First-principles data

HSE gives AgCuO2 (C2/m, no. 12) a cell volume (8 atoms) of 105.5 Å³. r²SCAN predicts that NiRh4Zn3 (Pmmm) has a cell volume of 104.9 Å³ and a number of atoms in the cell of 8. GGA-PBEsol gives CrInO3 (R-3, no. 148) a cell volume (hexagonal axes) of 332.9 Å³ and a number of formula units Z of 6. r²SCAN gives CdCu4Hf (F-43m, no. 216) a cell volume of 337.2 Å³ and a number of formula units Z of 4. HSE06+D3(BJ) predicts that MoS4Ta (Pmmn, no. 59) has a cell volume (12 atoms) of 209.5 Å³. MACE-MPA-0 (machine-learned potential) predicts that NbRu4TaTi2 (P4/mmm, no. 123) has a cell volume (8 atoms) of 121.8 Å³ and a volume per atom of 15.23 Å³. SCAN0 gives NaHSe (R-3m) a cell volume (hexagonal axes) of 340.9 Å³ and a number of atoms in the cell of 18. r²SCAN predicts that Hf3N2O3 (Cmcm) has a cell volume (Z = 4) of 441.2 Å³. GGA-PBEsol gives TlAlF4 (thallium tetrafluoroaluminate) (P4/mmm, no. 123) a cell volume (Z = 1) of 84.02 Å³. r²SCAN predicts that Ag2InY2 (P4/mbm, no. 127) has a cell volume (10 atoms) of 238.3 Å³ and a volume per atom of 23.83 Å³. N12 gives BiCsF6Rb2 (R3, no. 146) a cell volume (hexagonal axes) of 712.8 Å³ and a number of formula units Z of 3. r²SCAN+U gives Mn5O8Sn (I-4m2, no. 119) a cell volume (28 atoms) of 332.6 Å³. r²SCAN+U gives Na2FeO4 (Cmcm) a cell volume (Z = 4) of 374.6 Å³. GGA-PBE predicts that CsCu2I3 (Cmcm) has a cell volume (Z = 4) of 899.5 Å³. r²SCAN gives Ni2SiTi (P63/mmc, no. 194) a cell volume of 98.80 Å³, a number of atoms in the cell of 8 and a volume per atom of 12.35 Å³. SevenNet-l3i5 (machine-learned potential) predicts that Cu12W (Im-3, no. 204) has a cell volume of 327.5 Å³ and a number of atoms in the cell of 26.